First-principles data

formula & space group & system & functional & result \\
\hline
Mo$_{4}$ZrHfO$_{16}$ & #5 & +1% (001) biaxial strain, out-of-plane dimension fixed & PBEsol & electron effective mass m* 1.61 m_0 \\
Ti$_{2}$Fe$_{2}$O$_{7}$ & #12 & - & r2SCAN+U & total magnetic moment per atom 0.0 μB per atom \\